r2SCAN predicts that the magnesium mercury sulfide Mg3HgS4 [P3m1, #156] has a unit cell volume of 187.6 Å³ and a number of formula units Z of 1. OFR2 gives Nb3IrPt2 [P4/mmm] a unit cell volume (6 atoms) of 95.05 Å³. LDA gives the niobium zirconium nitride Nb3Zr2N5 [R-3m, #166] a unit cell volume (hexagonal axes, Z = 3) of 323.6 Å³ and a volume per atom of 10.79 Å³. r²SCAN+SOC predicts that the cesium potassium silver antimonide Cs3KAg2Sb2 [Pm, #6] has a unit cell volume of 324.3 Å³, a number of formula units Z of 1 and a volume per atom of 40.54 Å³.